Calculated properties

Formula  Space group  System  Functional  Remark  Result  measured
Sr₂RuCu₃Ge₄  No. 115  -  r2SCAN  -  volume 18.5 Å³/atom  -
Ba₃In₂(PO₄)₄  No. 14  temperature: 300 K  r2SCAN  -  lattice thermal conductivity within one 100 nm grain (a) 1.0 W/(m K); lattice thermal conductivity within one 100 nm grain (b) 1.2 W/(m K); lattice thermal conductivity within one 100 nm grain (c) 1.4 W/(m K)  -
CsVMo₂O₈(101̄0)  No. 164  d_slab = 9.8 Å  v2-sregTM  -  largest spin moment on one atom 0.890 μB  -
NaBi(SO4)2  P21/m  -  r2SCAN  -  field gradient Vzz (Na) -0.62 ×10²¹ V/m²; field gradient's asymmetry (Na) 0.58; quadrupole coupling size (Na) 1.55 MHz; highest NQR line (Na) 0.816 MHz; field gradient Vzz (Bi) 9.55 ×10²¹ V/m²; field gradient's asymmetry (Bi) 0.97  -
Zr₂Te₄O₁₁Br₂  No. 2  -  r²SCAN+rVV10  -  bulk modulus 38 GPa  -
La₂YSnO  No. 123  -  r2SCAN  -  field gradient Vzz (Sn) -8.18 ×10²¹ V/m²; field gradient's asymmetry (Sn) 0.00; field gradient Vzz (O) -0.79 ×10²¹ V/m²; field gradient's asymmetry (O) 0.00; quadrupole coupling size (O) 0.490 MHz; highest NQR line (O) 0.147 MHz  -
Y₂Fe₂Ga₂C  No. 12  -  r2SCAN  -  electrons per atom (filled shells, Y 4d) 2.1; electrons per atom (filled shells, Fe 3d) 6.6; band centre from the Fermi level (filled shells, Fe 3d) -2.61 eV; electrons per atom (filled shells, Ga 4s) 1.2; band centre from the Fermi level (filled shells, Ga 4s) -6.68 eV; electrons per atom (filled shells, Ga 4p) 2.5  -
HgBiAs  Cmcm  -  r²SCAN+rVV10  -  width of hyperbolic range 0.43 eV; mean interband ε2 from 800 to 2500 nm 84  -
MnF₅(021)  No. 4  F-terminated, with F beneath, from the bulk band edges  HSE06  The electron affinity lies outside the usual range, so it may be wrong  surface electron affinity 9.19 eV  -
Fm-3m YSb(100) on I41/amd Mo2N(001)  -  -  r²SCAN+rVV10  -  work of separation 2.58 J/m²; shortest distance across 2.37 Å; contact potential 0.319 eV  -
Sb₂Te₃  No. 164  temperature: 300 K  r²SCAN+rVV10  -  lattice thermal conductivity (a) 2.1 W/(m K); lattice thermal conductivity (b) 2.1 W/(m K); lattice thermal conductivity (c) 0.57 W/(m K)  Sb2Te3 (R-3m): thermal conductivity = 4 W/(m K) (in the basal plane, bulk, approximate), thermal conductivity = 1 W/(m K) (along c, bulk, approximate)
MgHgS2  P-4m2  -  HSE06  -  computed least direct gap 2.09 eV; computed band gap with spin-orbit coupling 2.08 eV; density 4.95 g/cm³; energy above competing phases 14 meV/atom  -